Computed values

| Compound | Symmetry | System | Method | Remark | Result | measured |
|---|---|---|---|---|---|---|
| orthorhombic Ba2 Ga1 N1 | Pnma | - | r²SCAN+rVV10 | - | ρλ figure of merit along the worst transport axis 79.1 ×10⁻¹⁶ Ω m² | - |
| Ca2LaNbO6 | R3 | F on O's site, site 9b at 0.07 0.67 0.28 | HSE06 | further charges may be stable | (+1/0) thermodynamic transition level above the valence band edge 4.51 eV; (+1/0) thermodynamic transition level below the conduction band edge 0.81 eV | - |
| monoclinic vanadium tetrafluoride (VF4) | P21/c | - | HSE06 | - | largest unsigned sphere-projected magnetic moment among vanadium sites 0.75 Bohr magnetons | - |
| orthorhombic Nb5 Pd1 Rh6 | Immm | - | r²SCAN | - | reflectivity for light of wavelength 450 nm 62 %; reflectivity for light of wavelength 550 nm 63 %; reflectivity for light of wavelength 633 nm 62 %; reflectivity for light of wavelength 650 nm 63 % | - |
| In1 Pt1 Zn1 | - | thin (110)-oriented layer, about 11 Å thick, with Al for the outermost In | LDA | - | D(E) averaged from about 0.2 eV below to about 0.2 eV above E_F 0.447 states/eV per atom | - |
| monoclinic C4H8CaO10P2 | P2/c | - | r²SCAN+rVV10 | - | E above hull 122 meV/atom; cohesive energy of the solid 4.90 eV per atom; ρ 2.15 g/cc | - |
| hexagonal Hf1 Ir1 Sn1 | P-62m | - | r²SCAN | - | slope of ω(P) for the highest-energy phonon 1.9 cm-1/GPa; Gruneisen parameter of the highest phonon mode 1.64; γ_min for phonon modes with ω ≥ 50 cm-1 1.2; B 178 GPa | - |
| BaTiO3 (100) [P4mm] covered by RuTe2 (100) [Pa-3] | - | - | r²SCAN+rVV10 | - | work of separation 0.474 J m⁻²; shortest film–substrate distance 2.91 Å; interfacial dipole energy -0.284 eV | - |
| orthorhombic Ca2 In1 Rh2 | Immm | - | r²SCAN | - | reflectivity for light of wavelength 450 nm 49 %; reflectivity for light of wavelength 550 nm 49 %; reflectivity for light of wavelength 633 nm 51 %; reflectivity for light of wavelength 650 nm 51 % | - |
| cubic Cu4 In1 Mn1 | F-43m | +2% uniaxial strain along [110] | PBEsol | - | softest optical mode frequency at q = 0 (negative if unstable) 74.95 1/cm | - |
| PbF2 (110) [Fm-3m] on HfS3 (001) [P21/m] | - | - | r²SCAN+rVV10 with HSE06 band edges | - | valence-band edge of the film above that of the substrate -0.549 eV; conduction-band edge of the film above that of the substrate 2.94 eV | - |
| monoclinic Cl2 Np1 Se2 | C2/m | - | HSE06 | - | calculated E_g^dir 1.33 eV | - |
| tetragonal La2 Ni2 O5 | P42/m | - | r²SCAN+U | - | E above hull 148 meV/atom; ρ 6.66 g/cc | - |
| tetragonal Cr1 Ir1 Rh2 | P4/mmm | - | r²SCAN | - | L* 88; CIELAB a* (+ red, − green) 0.00; b* coordinate in CIELAB colour space 2; C*_ab 2 | - |
| Ca2ZrO4 | Pbca | (010) surface | r²SCAN | - | γ_surf 1.14 J m⁻² | - |
| orthorhombic Ag4 In1 Sb1 Sn2 | Pmm2 | - | PET-OMat-S (machine-learned potential) | doubtful: it relaxed to a cell whose proportions differ from the given one's by over 8% | K_0 59 GPa | - |
| rhombohedral Sb2 Se1 Te2 | R3m | - | r²SCAN + spin-orbit coupling | The undoped crystal's own electrons and holes change the coefficient by 10 μV/K or more up to 10¹⁸ per cm³ at 300 K, up to 10¹⁹ at 600 K and up to 10²⁰ at 900 K, and the second set's often at heavier doping and lower temperature too. Those values hang on the gap, and on giving electrons and holes the same relaxation time. r2SCAN usually makes a gap too narrow. HSE06 gives these bands a gap of 0.28 eV | relaxation-time-normalized electrical conductivity of the undoped crystal at 600 K 0.68 ×10¹⁸ per Ω m s; relaxation-time-normalized electrical conductivity of the undoped crystal at 900 K 2.7 ×10¹⁸ per Ω m s | - |
| Y4RhAu3 | P4/mmm | - | r²SCAN | - | single-crystal elastic constant C11 148 GPa; single-crystal elastic constant C12 75.2 GPa; single-crystal elastic constant C13 77.3 GPa; single-crystal elastic constant C33 141 GPa; single-crystal elastic constant C44 31.1 GPa; single-crystal elastic constant C66 36.4 GPa | - |
| hexagonal B1 Li1 Si1 | P63mc | - | r²SCAN | - | modulus of rigidity (G) 132 GPa; Young's modulus of elasticity 290 GPa | - |
| hexagonal C1 Hf1 Mn1 | P-62m | -0.8% biaxial strain in the (0001) plane | PBEsol | - | D(E) averaged from about 0.2 eV below to about 0.2 eV above E_F 0.558 states/eV per atom; E_strain 2.721 meV/atom; mean in-plane stress σ_∥ (positive = tensile) -4.781 GPa | - |
| triclinic Ba1 Bi1 La1 O6 Sr1 | P-1 | (1-12) face, terminated by 2 O, with O beneath, from the bulk band edges | HSE06 | - | surface ionization potential 6.56 eV | - |
| hexagonal Hf3 Se8 W1 | P-6m2 | - | r²SCAN-L | - | D(E) averaged from about 0.4 eV below to about 0.4 eV above E_F 0.228 states/eV per atom | - |
| hexagonal Rh3 Ta1 | P63/mmc | - | WC | - | D(E) averaged from about 0.2 eV below to about 0.2 eV above E_F 0.668 states/eV per atom | - |
| cubic Ca3 Pb1 | Pm-3m | hole transport | r²SCAN + spin-orbit coupling | The undoped crystal's own electrons and holes change the coefficient by 10 μV/K or more up to 10²⁰ per cm³ at 300 K, up to 10²¹ at 600 K and up to 10²¹ at 900 K, and the second set's often at heavier doping and lower temperature too. Those values, of which some even have their sign reversed, hang on the overlap, and on giving electrons and holes the same relaxation time. r2SCAN can close a real gap. HSE06 gives these bands no gap | peak thermoelectric power factor per relaxation time at room temperature 10 ×10¹⁰ W/(m K² s); peak thermoelectric power factor per relaxation time at 600 K 11 ×10¹⁰ W/(m K² s); peak thermoelectric power factor per relaxation time at 900 K 5.9 ×10¹⁰ W/(m K² s) | - |
| monoclinic Ag2 Cd1 S3 Si1 Te1 | Cm | - | HSE06 | - | softest optical mode frequency at q = 0 (negative if unstable) 39.64 1/cm | - |
| cubic F6 Sr1 U1 | Fm-3m | - | r²SCAN+U | - | E above hull 98 meV/atom; ρ 3.73 g/cc | - |
| monoclinic Al9 Co2 | P21/c | - | r²SCAN | - | ΔH_f -0.28 eV per atom | formation enthalpy -79.2 kcal/mol (298 K) |
| monoclinic Ag1 Bi2 Cs1 O4 | C2/m | - | r²SCAN+rVV10 | - | E above hull 62 meV/atom; cohesive energy of the solid 3.72 eV per atom; ρ 7.07 g/cc; SOC-corrected formation energy -1.060 eV per atom | - |
| CoZn13 | C2/m | - | r²SCAN | - | modulus of rigidity (G) 46.5 GPa; Young's modulus of elasticity 121 GPa; Poisson's ratio 0.30; ρ 7.81 g/cc; bulk modulus (K) 102 GPa; universal anisotropy index A^U 0.84 | - |
| Sr2GaTaO6 | I4/m | N on O's site, site 4e at 0 0 0.25 | r²SCAN with HSE06 band edges | further charges may be stable | (+3/+2) thermodynamic transition level below the conduction band edge 4.99 eV; (+2/0) thermodynamic transition level above the valence band edge 1.42 eV; (+2/0) thermodynamic transition level below the conduction band edge 4.24 eV; (0/−1) thermodynamic transition level above the valence band edge 1.80 eV; (0/−1) thermodynamic transition level below the conduction band edge 3.86 eV | - |
| 2H-tin disulfide | - | - | r²SCAN | - | ΔH_f -0.49 eV per atom | formation enthalpy -153.6 kJ/mol (298 K) |
| monoclinic Au11 Ga1 Y1 | C2/m | - | r²SCAN | - | V/N 18.7 A^3/atom | - |